Calculated properties

- monoclinic SbSe (#12): r2SCAN+rVV10 permittivity at 633 nm (ε1) 13, permittivity at 633 nm (ε2) 12
- monoclinic Nb₄Pt (#12): DFT (r2SCAN) permittivity at 633 nm (ε1) -9.5, permittivity at 633 nm (ε2) 32
- TiZn2Sn (P4/mmm): DFT (r2SCAN) permittivity at 633 nm (ε1) 7.7, permittivity at 633 nm (ε2) 21
- MgPd8Ga2 (C2/m): DFT (r2SCAN) permittivity at 633 nm (ε1) -7.3, permittivity at 633 nm (ε2) 17
- tetragonal NbPd₄Pt₄ (#139): DFT (r2SCAN) permittivity at 633 nm (ε1) -3.5, permittivity at 633 nm (ε2) 34
- C1b MnAuSb: DFT (r2SCAN) permittivity at 633 nm (ε1) -3.7, permittivity at 633 nm (ε2) 21
- hexagonal Ta₄AuC₂S (#187): DFT (r2SCAN) permittivity at 633 nm (ε1) -5.2, permittivity at 633 nm (ε2) 20
- orthorhombic ZrZnGaAl (#47): DFT (r2SCAN) permittivity at 633 nm (ε1) 12, permittivity at 633 nm (ε2) 19